* titanium tin oxide (TiSn9O20) (C2/m, No. 12): r2SCAN EFG Vzz (Ti) -2.54 ×10²¹ V/m², asymmetry parameter η of the Ti EFG tensor 0.63, absolute value of eQV_zz/h at the titanium nucleus 15.2 MHz, maximum titanium nuclear quadrupole resonance (NQR) frequency 3.11 MHz
* Ta2CrIr (P4/mmm), -3.6% biaxial strain in the (001) plane: PBEsol frequency of the lowest Γ-point optical mode (negative values denote imaginary frequencies) 104.7 cm^-1